compound	symmetry	functional	K [GPa]
orthorhombic BiGeLa3	Cmcm, orthorhombic	r2SCAN+rVV10	44.1